First-principles data

When tetragonal double perovskite Sr2GaSbO6 is calculated with HSE06 with spin-orbit coupling, the electron density-of-states effective mass on the n side is 0.30 m_0 and the computed smallest vertical gap relative to the band gap E_g is 0.00 eV.